At the WC level, RhIn2Cu3O6 (#12) (remark: doubtful: it includes the strain energy of another functional's geometry) shows an energy of mixing from CuRhO2 and CuInO2 in the R-3m structure of -5.454 meV/atom.